formula  symmetry  method  result
lanthanum orthoantimonate  I41/a, #88  HISS  lowest q = 0 optical phonon frequency ν_opt (minus sign if imaginary) 94.02 cm⁻¹
Fddd SrN6(113) on I-42d CuInS2(101)  -  r2SCAN+rVV10  ideal work of separation 0.652 J/m²; shortest nearest-neighbor distance across the interface 2.32 Å; interface dipole barrier -1.34 eV